Calculated properties

According to r²SCAN, NiFe3Nb2 (space group P63/mmc, no. 194) has an electronic DOS at the Fermi energy of 0.93 per eV per atom.

According to r²SCAN, Pt2Pd2Rh (space group R-3m, no. 166) has an electronic DOS at the Fermi energy of 1.42 per eV per atom.

According to r²SCAN, Rh2YP2 (space group P4/nmm, no. 129) has an electronic DOS at the Fermi energy of 0.43 per eV per atom.

According to r²SCAN, ScZr2Fe9 (space group R-3m) has an electronic DOS at the Fermi energy of 0.50 per eV per atom.

At the r²SCAN level, RhNb4C2 (space group Cmcm, no. 63) shows an electronic DOS at the Fermi energy of 0.50 per eV per atom.

According to r2SCAN+rVV10, Ca4Sr2Sb3F2 (space group I4/mmm, no. 139) has an electronic DOS at the Fermi energy of 0.45 per eV per atom.

According to r²SCAN, Ta4TiS8 (space group P63/mmc, no. 194) has an electronic DOS at the Fermi energy of 0.33 per eV per atom.

According to r²SCAN, Y3Ni8Pt (space group R3m) has an electronic DOS at the Fermi energy of 0.66 per eV per atom.

According to r²SCAN, Zn3Ru4 (space group I4/mmm, no. 139) has an electronic DOS at the Fermi energy of 0.59 per eV per atom.

At the r²SCAN level, Pd3CoLa4 (space group Pmm2, no. 25) shows an electronic DOS at the Fermi energy of 0.68 per eV per atom.

At the r²SCAN level, Ba2Pd6InSi (space group R-3m) shows an electronic DOS at the Fermi energy of 0.77 per eV per atom.

According to r²SCAN, Sn3Pd4YSr2 (space group P-4m2, no. 115) has an electronic DOS at the Fermi energy of 0.46 per eV per atom.

According to r²SCAN, V5W4Al (space group P4/mmm) has an electronic DOS at the Fermi energy of 0.62 per eV per atom.

According to r²SCAN, AgZnSn (space group C2/m) has an electronic DOS at the Fermi energy of 0.29 per eV per atom.

According to r²SCAN, InMg2 (space group Pmmn, no. 59) has an electronic DOS at the Fermi energy of 0.31 per eV per atom.

At the r²SCAN level, Al5InCa5 (space group P-6m2, no. 187) shows an electronic DOS at the Fermi energy of 0.43 per eV per atom.

At the r²SCAN level, Ir3RhFeB3 (space group Pmmm, no. 47) shows an electronic DOS at the Fermi energy of 0.33 per eV per atom.

According to r²SCAN, SnRhNi (space group P4/nmm, no. 129) has an electronic DOS at the Fermi energy of 0.75 per eV per atom.

According to r²SCAN, Al3Ag4Mg (space group C2/m, no. 12) has an electronic DOS at the Fermi energy of 0.18 per eV per atom.

At the r²SCAN level, Pt2PdRh8 (space group C2/m, no. 12) shows an electronic DOS at the Fermi energy of 1.46 per eV per atom.

According to r²SCAN, Al9Ir2Ca (space group P6/mmm, no. 191) has an electronic DOS at the Fermi energy of 0.14 per eV per atom.

At the r²SCAN level, AuAgBa4O (space group Cmcm, no. 63) shows an electronic DOS at the Fermi energy of 0.64 per eV per atom.

At the r2SCAN+U level, Ti4CeCa3O12 (space group Pm, no. 6) shows an electronic DOS at the Fermi energy of 0.15 per eV per atom.

At the r²SCAN level, In2Ti6P (space group P-62m, no. 189) shows an electronic DOS at the Fermi energy of 0.60 per eV per atom.

According to r²SCAN, Mg2InSn3 (space group Cmmm) has an electronic DOS at the Fermi energy of 0.42 per eV per atom.

At the r²SCAN level, Sn2ZnTm (space group P4/nmm, no. 129) shows an electronic DOS at the Fermi energy of 0.39 per eV per atom.

According to r²SCAN, In2Ag9Mg (space group P4/mmm, no. 123) has an electronic DOS at the Fermi energy of 0.26 per eV per atom.

According to r²SCAN, Au3Ca4As (space group I4/mmm, no. 139) has an electronic DOS at the Fermi energy of 0.45 per eV per atom.

According to r²SCAN, ScCoGe (space group P4/nmm) has an electronic DOS at the Fermi energy of 0.35 per eV per atom.

At the r2SCAN+rVV10 level, Sn3Bi (space group Immm) shows an electronic DOS at the Fermi energy of 0.47 per eV per atom.

At the r²SCAN level, Ag2Ca5Ge (space group I4/mcm, no. 140) shows an electronic DOS at the Fermi energy of 0.40 per eV per atom.

According to r²SCAN, Zn2Ti5C3 (space group R-3m, no. 166) has an electronic DOS at the Fermi energy of 0.39 per eV per atom.